| crystal | space group | functional | result |
|---|---|---|---|
| CaIr3P2 | No. 12 | r²SCAN | Fermi-level density of states g(EF) in the presence of SOC 0.32 per eV per atom; cohesive energy per atom with spin-orbit coupling (SOC) 5.46 eV per atom |
| Y3IrPtAgIn3 | No. 174 | r²SCAN | Fermi-level density of states g(EF) in the presence of SOC 0.60 per eV per atom |
| Y4SnTe4 | C2/m | r²SCAN+rVV10 | Fermi-level density of states g(EF) in the presence of SOC 0.08 per eV per atom |
| Sc4Pd3Au2 | C2/m | r²SCAN | Fermi-level density of states g(EF) in the presence of SOC 0.53 per eV per atom |